Computed values

Crystal  Space group  Method  Result
Ba2Ni(OH)6  P2_1/c  r²SCAN+U  distance to the next valence band of its spin 0.36 eV
PdAsO4  C2/c  r2SCAN  distance to the next valence band of its spin 0.00 eV
BaMnTcO6  P312  r²SCAN+U  distance to the next valence band of its spin 1.24 eV
Y(SeO3)2  P2_1/c  r2SCAN  distance to the next valence band of its spin 0.00 eV
AgCuVO4  Pnma  r2SCAN  distance to the next valence band of its spin 0.00 eV
PbCoPuO6  P-31c  r²SCAN+U  distance to the next valence band of its spin 0.20 eV
RbCaCeBr6  P-31c  r²SCAN+U  distance to the next valence band of its spin 0.00 eV; distance to the valence top of the other spin 1.51 eV
CsRbMnCl4  P21/m  r²SCAN+U+rVV10  distance to the next valence band of its spin 0.19 eV